Calculated properties

Within r2SCAN, Cr23C6 (Fm-3m) is found to have a permittivity at 633 nm (ε1) of 8.9 and a permittivity at 633 nm (ε2) of 30.

Within HSE06, the (11-1) surface of NaFeZr2F11 (C2/m) (ending in FeF2 over F, from the bulk band edges) is found to have a surface ionization energy of 6.15 eV.